1. PaAc3K3S8 (R-3m, rhombohedral): r2SCAN+rVV10 site moments (Pa) 0.92 μB
2. monoclinic ZrO2, (Ca_Zr–Ti_Zr) defect complex: DFT (r2SCAN) transition level above valence band (-2/-3) 3.89 eV
3. Zn4PdNiLa2 (Amm2, orthorhombic): DFT (r2SCAN) electrons per atom (filled shells, Pd 4d) 9.3, band centre from the Fermi level (filled shells, Pd 4d) -3.64 eV, electrons per atom (filled shells, Zn 3d) 10, band centre from the Fermi level (filled shells, Zn 3d) -7.28 eV
4. LiCa2Pd6 (Fm-3m): DFT (r2SCAN) energy of formation -0.46 eV/atom
5. ordered Ga0.75Al0.25Sb (Amm2, orthorhombic), +2.4% uniaxial strain along [001]: HSEsol calculated band gap 0.89 eV
6. Zn2IrBa2 (C2/m, monoclinic): DFT (r2SCAN) permittivity at 633 nm (ε1) 1.2, permittivity at 633 nm (ε2) 15
7. SnZrSe2S2 (P-4, tetragonal), +2.4% biaxial strain in the (110) plane, other dimensions held: DFT-PBEsol mean electron mass 0.65 m_e
8. Ag2Cu4Al (R3m): optB88-vdW calculated band gap 0.00 eV
9. CuCaP (P63/mmc, hexagonal): DFT (r2SCAN) mean Bader basin volume (Ca) 13.1 Å³, mean Bader basin volume (Cu) 16.1 Å³, mean Bader basin volume (P) 25.7 Å³
10. TiPo (P63/mmc): DFT (r2SCAN) plasma frequency 1.55 eV, rms Fermi velocity 1.77 ×10⁵ m/s, resistivity times mean free path 45.9 ×10⁻¹⁶ Ω m², lowest plasma frequency 1.51 eV, highest plasma frequency 1.64 eV, resistivity times mean free path along best axis 35.9 ×10⁻¹⁶ Ω m²
11. VBa2Se5 (Cm, monoclinic): r2SCAN+rVV10 plasma frequency 1.76 eV, rms Fermi velocity 4.04 ×10⁵ m/s, resistivity times mean free path 64.2 ×10⁻¹⁶ Ω m², lowest plasma frequency 0.18 eV, highest plasma frequency 2.98 eV, resistivity times mean free path along best axis 22.5 ×10⁻¹⁶ Ω m²
12. CoNb3S6 (P6322): r2SCAN+rVV10 energy of formation -1.23 eV/atom
13. MnZn3F8 (Cm, monoclinic): r2SCAN+U bulk modulus 70 GPa
14. Bi2Cs3Cl9 (P-3m1, trigonal): r2SCAN+rVV10 distance to the next valence band 0.98 eV
15. RaSb2F12 (C2, monoclinic): hybrid DFT (HSE06) calculated layer band gap 7.68 eV
16. LiBaYCl6 (P-31c): r2SCAN+rVV10 quadrupole coupling size (Cl) 6.32 MHz, highest NQR line (Cl) 3.54 MHz
17. Ta2Ni (I4/mmm), on the lattice of Ta2Pt: revTPSS density of states within about 0.2 eV of the Fermi level 1.055 states/eV per atom, mean Fermi velocity 3.625 10⁵ m/s
18. ReMgPb2O6 (Fm-3m, cubic): DFT (r2SCAN) mean field temperature 323 K, Curie Weiss temperature 323 K, magnon bandwidth 294 meV
19. Pt6VTi (P4/mmm, tetragonal): DFT (r2SCAN) site moments (Ti) 0.07 μB, site moments (V) 1.76 μB
20. FeV2 (P-3m1, trigonal): DFT (r2SCAN) nearest neighbours (V–Fe) 2.53 Å, nearest neighbours (V–V) 2.54 Å
21. TaW3Mo4 (Pmmm): DFT (r2SCAN) shear modulus 133 GPa, Young's modulus 346 GPa, Poisson ratio 0.30, density 14.5 g/cm³, hydrostatic bulk modulus 282 GPa, universal anisotropy index 0.17
22. Sr3Nb2CS4 (P63/mmc): DFT (r2SCAN) density 4.75 g/cm³, energy above competing phases 324 meV/atom, cohesive energy 5.31 eV/atom, states at Fermi level 0.02 per eV per atom
23. α-V2Zn2O7 (C2/c, monoclinic): DD-r2SCANH with spin-orbit coupling calculated band gap 4.98 eV
24. CuAgSr2O4 (P4/mmm, tetragonal): HSE06 with spin–orbit coupling undoped conductivity over relaxation time (a, 300 K) 190 ×10¹⁸ per Ω m s, undoped conductivity over relaxation time (a, 600 K) 190 ×10¹⁸ per Ω m s, undoped conductivity over relaxation time (a, 900 K) 200 ×10¹⁸ per Ω m s, undoped conductivity over relaxation time (c, 300 K) 6.5 ×10¹⁸ per Ω m s, undoped conductivity over relaxation time (c, 600 K) 6.5 ×10¹⁸ per Ω m s, undoped conductivity over relaxation time (c, 900 K) 6.6 ×10¹⁸ per Ω m s
25. C7H5Cl3O (P21/c, monoclinic): r2SCAN+rVV10 field gradient Vzz (O) -20.2 ×10²¹ V/m², field gradient's asymmetry (O) 0.86, quadrupole coupling size (O) 12.5 MHz, highest NQR line (O) 3.38 MHz
26. SrBaSbI (R3m, rhombohedral), (11-20) surface plane, 4.9 Å film: DFT (r2SCAN) surface electron affinity 1.98 eV
27. YMg4Cu2 (P42/mnm): DFT (r2SCAN) volume 20.2 Å³/atom
28. LaAs5 (P21/m, monoclinic): DFT (r2SCAN) elastic constant (C11) 71.4 GPa, elastic constant (C12) 36.7 GPa, elastic constant (C13) 34.9 GPa, elastic constant (C22) 135 GPa, elastic constant (C23) 17.5 GPa, elastic constant (C33) 109 GPa
29. SrInGe (P63/mmc): DFT (r2SCAN) mean interband ε2 from 800 to 2500 nm 16
30. RuFe2Mn (F-43m, cubic): DFT (r2SCAN) reflectance (450 nm) 59 %, reflectance (550 nm) 64 %, reflectance (633 nm) 64 %, reflectance (650 nm) 63 %
31. MnWO4 (I-4m2): r2SCAN+U electrons per atom (filled shells, Mn 3d) 5.1, band centre from the Fermi level (filled shells, Mn 3d) -2.43 eV, electrons per atom (filled shells, W 5d) 2.9, band centre from the Fermi level (filled shells, W 5d) -5.75 eV, electrons per atom (filled shells, O 2p) 5.0, band centre from the Fermi level (filled shells, O 2p) -3.91 eV
32. Zn8IrRh2 (Immm, orthorhombic): DFT (r2SCAN) unscreened plasma energy of free electrons 4.87 eV, least unscreened plasma energy over polarisations 3.41 eV, lowest plasmon 14.05 eV, plasmonic quality −ε1/ε2 at 633 nm 0.17, sunlight absorbed by an opaque piece 42 %, daylight through a 10 nm film 30 %